First-principles data

1. Si3Ge(210) [diamond structure (310)] grown on CaAl4O7(100): r²SCAN+rVV10 interfacial work of separation 1.41 J/m², minimum interfacial distance 1.69 Å, interface dipole 1.78 eV
2. AsSb5Sc6 (C2/m, no. 12): r2SCAN meta-GGA σ_abs/V for a small spherical nanoparticle in water at λ = 400–700 nm 13 μm²/μm³, σ_abs/V for a small spherical nanoparticle in water at λ = 700–1350 nm 4.4 μm²/μm³
3. C13H21NO2 (P-1, no. 2): r²SCAN+rVV10 heat of formation -0.2 eV/atom
4. NbNi4Ag (F-43m): r2SCAN meta-GGA average volume of niobium atoms by Bader partitioning 13.3 Å3, average volume of nickel atoms by Bader partitioning 11.4 Å3, average volume of silver atoms by Bader partitioning 15.5 Å3
5. CIn2Ir2Ni4 (P4/mmm, no. 123): MACE-MPA-0 (machine-learned potential) lowest Γ-point phonon frequency excluding acoustic modes (imaginary reported as negative) 74.49 1/cm
6. F2O6S2Zn (P-3, no. 147): r²SCAN+rVV10 principal EFG component V_zz at the Zn site -0.38 ×10²¹ V/m², η of the EFG at Zn 0.00, absolute value of the nuclear quadrupole coupling constant of zinc 1.13 MHz, highest-frequency Zn NQR line 0.340 MHz, principal EFG component V_zz at the S site 7.88 ×10²¹ V/m², η of the EFG at S 0.00
7. lithium cyanide (Pnma, no. 62): r2SCAN meta-GGA shear modulus 4.4 GPa, tensile modulus 11.1 GPa, Poisson coefficient 0.27, density ρ 1.05 g/cm³, modulus of hydrostatic compression 5.8 GPa, universal elastic anisotropy index 9.8; vs experiment: density 1.0755 g/cm³ (orthorhombic)
8. LaAlO3 glass, Ti_i, mean over sites: HSE06 hybrid DFT (remark: this method failed its lab check; a learned potential made the glass) Hubbard correlation energy U_eff of the center with charge +3 1.17 eV, Hubbard correlation energy U_eff of the center with charge +2 0.48 eV, Hubbard correlation energy U_eff of the center with charge +1 0.61 eV
9. FeRhTa4 (P4/mcc, no. 124): r2SCAN meta-GGA plasma energy 2.82 eV, √⟨v_F²⟩ 2.74 ×10⁵ m/s, figure of merit ρ_0λ 18.4 ×10⁻¹⁶ Ω m², lowest free-carrier plasma energy 2.58 eV, plasma frequency along the direction where it is highest 3.25 eV, product of resistivity and electron mean free path along the most favourable axis 15.2 ×10⁻¹⁶ Ω m²
10. Ba2F2Te (I4/mmm, no. 139): r²SCAN+rVV10 principal EFG component V_zz at the Ba site 5.22 ×10²¹ V/m², η of the EFG at Ba 0.00, absolute value of the nuclear quadrupole coupling constant of barium 29.8 MHz, highest-frequency Ba NQR line 14.9 MHz, principal EFG component V_zz at the Te site 2.89 ×10²¹ V/m², η of the EFG at Te 0.00
11. Cu3S4Zr (P-43m, no. 215), -1.5% biaxial strain in the (001) plane: DFT (PBEsol) calculated E_g 0.0 eV
12. La6O2Sn3 (I4/mmm, no. 139), (001) surface, La-terminated, with Sn beneath: r2SCAN meta-GGA shift of the outer La atoms toward the vacuum, relative to the slab midplane -0.09 Å
13. Cu2Ga2Pt2Zn (C2/m, no. 12): r2SCAN meta-GGA hyperbolic bandwidth 0.00 eV, mean imaginary dielectric constant ε₂ due to interband transitions at wavelengths of 800 to 2500 nm 35
14. Al4Cu2LaNi (R-3m, no. 166): r2SCAN meta-GGA principal EFG component V_zz at the La site 1.50 ×10²¹ V/m², η of the EFG at La 0.00, absolute value of the nuclear quadrupole coupling constant of lanthanum 7.46 MHz, highest-frequency La NQR line 1.60 MHz, principal EFG component V_zz at the Ni site -1.09 ×10²¹ V/m², η of the EFG at Ni 0.00
15. Ta5Si1.5Ge1.5 (I4/mcm, no. 140), random solid solution: r2SCAN meta-GGA average Ta–Si bond length 2.67 Å, average Ta–Ge bond length 2.70 Å, mean separation between nearest-neighbor silicon atoms 2.42 Å, average Si–Ge bond length 2.47 Å, mean separation between nearest-neighbor germanium atoms 2.52 Å
16. O5Pd2Sr3 (Immm, no. 71): HSE06 hybrid DFT calculated E_g (direct) 1.55 eV, calculated energy gap including spin-orbit interaction 1.47 eV, calculated SOC-corrected minimum direct gap 1.56 eV
17. cubic GaN(111)A/rhombohedral MoS2(0001) heterojunction: r²SCAN+rVV10 with HSE06 band edges valence band offset of the film with respect to the substrate -2.02 eV, conduction band offset of the film with respect to the substrate -0.430 eV
18. Co3Si (P6_3/mmc, no. 194), (10-10) surface, slab: large: RPBE ΔE_O (RPBE) 0.05 eV
19. fct CoPt, isolated Mg impurity: r2SCAN meta-GGA (remark: it replaces Co) ΔH_soln (at solute saturation) 0.59 eV, volume change of the host lattice 4.7 Å³ per solute atom
20. Ga8RuZr2 (P4/mmm, no. 123), neutral Va_Ru, 44-atom cell, from the pure elements: SCAN+rVV10 (remark: doubtful: it includes the strain energy of another functional's geometry) E_f 1.7 eV
21. Cs4TeS (P4/mmm): r²SCAN+rVV10 hole effective mass m_h* in the (001) plane 2.5 m_e, c-axis hole effective mass 3.9 m_e
22. HKMn2O9P2 (P2_1/m, no. 11): r²SCAN+U elastic constant C46 -9.3 GPa
23. Ca3OSi (Pnma, no. 62), Cl_O: HSE06 hybrid DFT (remark: further charges may be stable) (+/0) thermodynamic transition level above the valence band edge 0.61 eV, (+/0) thermodynamic transition level below the conduction band edge 0.00 eV
24. Ba2S3Zn (Pnma, no. 62): r²SCAN+rVV10 and r²SCAN main Raman peak position 313 1/cm, area percentage of the strongest Raman peak 14, Raman scattering efficiency of the most intense mode 83 ×10⁻⁹ per cm per sr, Raman efficiency summed over all modes 610 ×10⁻⁹ per cm per sr, Tr(ε_∞)/3 5.01